Crystal  Symmetry  Method  Remark  Result
Ga4 K1 Pt3  #123  r2SCAN meta-GGA  -  volume of the unit cell (Z = 1) 153.0 Å³
B2AsSb  P-4m2  MACE-MPA-0 (machine-learned potential)  -  volume of the unit cell 64.03 Å³; number of formula units Z 1
Cd2 Hg1 S3  #44  DFT (PBE)  -  volume of the unit cell 318.3 Å³; number of atoms in the cell 12
Br6 Cl2 Ga2 Mn1  #12  r²SCAN+U+rVV10  -  volume of the unit cell 651.0 Å³; number of atoms in the cell 22
Ag1 Al3  #166  EAM (force field)  -  volume of the unit cell (hexagonal axes, Z = 3) 199.6 Å³
Al1 Au2 Ca8  #12  r2SCAN meta-GGA  -  volume of the unit cell (22 atoms) 703.1 Å³
B2 Mo3 O12  #8  r2SCAN meta-GGA  -  volume of the unit cell (34 atoms) 475.3 Å³
F6 Pb2 Sr1  #164  DFT (PBE)  -  volume of the unit cell (Z = 1) 160.5 Å³
Be1 Co1 O2  #33  r²SCAN+U  -  volume of the unit cell (Z = 4) 144.8 Å³
Au6 Mn1 Zn1  #12  r2SCAN meta-GGA  -  volume of the unit cell 269.1 Å³; number of atoms in the cell 16
Nb1 Si1 Ta1  #156  DFT (PBEsol)  -  volume of the unit cell 51.57 Å³; number of formula units Z 1
Hf1 Nb1 O8 Zr2  #82  DFT (PBE)  -  volume of the unit cell 272.9 Å³; number of formula units Z 2; volume per atom 11.37 Å³
lead(II) sulfide (PbS)  #87  r2SCAN meta-GGA  -  volume of the unit cell 1382 Å³; number of formula units Z 24
Bi1 Na3 O8 V2  #14  r2SCAN meta-GGA  -  volume of the unit cell 392.6 Å³; number of atoms in the cell 28; volume per atom 14.02 Å³
Ag1 Ba1 I3  #12  PET-OMat-S (machine-learned potential)  -  volume of the unit cell (20 atoms) 855.6 Å³; volume per atom 42.78 Å³
Mg1 Mo1 O6 Pb2  #146  r2SCAN meta-GGA  -  volume of the unit cell (hexagonal axes, 30 atoms) 382.5 Å³; volume per atom 12.75 Å³
B1 In1 Se5 Sn1  #2  r²SCAN+rVV10  -  volume of the unit cell 1697 Å³; number of atoms in the cell 64; volume per atom 26.52 Å³
Pb2 Se1 Te4 Zn3  #107  MACE-MPA-0 (machine-learned potential)  -  volume of the unit cell 587.8 Å³; number of atoms in the cell 20
Mg4 Rh7 Sb6  #229  r²SCAN+rVV10  -  volume of the unit cell (Z = 2) 608.6 Å³
Ag1 Br9  #5  r²SCAN+rVV10  -  volume of the unit cell (20 atoms) 592.8 Å³
Hg4Te3Se  P-43m  r²SCAN+rVV10  -  volume of the unit cell 266.2 Å³; number of formula units Z 1
AlB3P4  P-6m2  PBE+D3(BJ)  -  volume of the unit cell (8 atoms) 140.5 Å³
Ba2HfGeO6  P4/mmm  MS1  -  volume of the unit cell 132.5 Å³; number of atoms in the cell 10
O8 Th3 Zr1  #221  r2SCAN meta-GGA  -  volume of the unit cell 164.6 Å³; number of formula units Z 1
Zn3BeAl8O16  P-4m2  r2SCAN meta-GGA  -  volume of the unit cell (Z = 1) 255.1 Å³
Fe2 Na3 Se4  #62  r2SCAN meta-GGA  -  volume of the unit cell 847.1 Å³; number of formula units Z 4
Ag1 Bi1 Na2 O4  #10  r2SCAN meta-GGA  -  volume of the unit cell (Z = 2) 226.1 Å³
ordered Cd0.2Hg0.6Zn0.2S0.2Te0.8  #8  MACE-MPA-0 (machine-learned potential)  -  volume of the unit cell 662.3 Å³; number of atoms in the cell 20; volume per atom 33.12 Å³
Th2AgAl3  P6/mmm  r2SCAN meta-GGA  -  volume of the unit cell (Z = 2) 279.7 Å³; volume per atom 23.31 Å³
O3 Rh1 Sc1  #161  r²SCAN+rVV10  -  volume of the unit cell (hexagonal axes, 30 atoms) 330.0 Å³
thallium(I) iodate (TlIO3)  #160  r2SCAN meta-GGA  -  volume of the unit cell (hexagonal axes, Z = 3) 278.4 Å³
Fe4 Si2 Zr1  #136  r2SCAN meta-GGA  doubtful  volume of the unit cell (14 atoms) 186.9 Å³